{"formula": "Ga2ZnSe3S", "sg": "P1, no. 1", "xc": "HSE06", "calculated smallest valence-to-conduction band separation at the same k-point [eV]": 2.70, "calculated band gap in the presence of spin-orbit coupling [eV]": 2.58, "calculated spin-orbit-corrected direct band-gap energy [eV]": 2.58}
{"formula": "cubic pyrochlore Y2Ge2O7", "case": "O-site Cl (ClO), 48f site at (0.42, 0.12, 0.12), most favorable growth conditions for the defect", "xc": "r2SCAN with HSE06 band edges", "defect formation energy at mid-gap [eV]": 2.30}
{"formula": "Pt2NiF8", "sg": "C2/m, no. 12", "xc": "r2SCAN+U shifted to the HSE06 gap", "n(0)": 2.03, "optical permittivity ε_opt": 4.12, "589 nm refractive index": 2.22, "long-wavelength birefringence": 0.612, "589 nm birefringence": 0.988, "direct absorption edge (α = 1 μm⁻¹) [eV]": 2.96}
{"formula": "a-Co0.84Ta0.16", "xc": "r2SCAN", "remark": "a learned potential made the glass", "density [g/cc]": 10.889, "formation energy E_f [eV atom⁻¹]": 0.065}
{"formula": "SnAlAuSe4", "sg": "C2, no. 5", "case": "C2 ordered phase", "xc": "HSE06", "calculated band gap [eV]": 0.90}
{"formula": "Al3V2Sc4C3", "sg": "C2/c, no. 15", "xc": "r2SCAN", "EFG tensor eigenvalue V_zz for V [×10²¹ V/m²]": 3.65, "η_Q(V)": 0.70, "magnitude of e²qQ/h at the V site [MHz]": 4.59, "highest nuclear quadrupole resonance frequency of vanadium [MHz]": 0.932}
{"formula": "Ba2Ag2SeS2", "sg": "C2/m", "xc": "r2SCAN+rVV10", "modulus of rigidity (G) [GPa]": 19.3, "tensile modulus [GPa]": 51.0, "Poisson's ratio ν": 0.32, "density [g/cc]": 5.37, "bulk modulus under hydrostatic loading [GPa]": 46.9, "A^U": 1.1}
{"formula": "Rb3Ag2AuCl6", "sg": "C2/m", "xc": "HSE06", "remark": "without LO-TO splitting", "highest Γ-point phonon frequency [cm-1]": 336}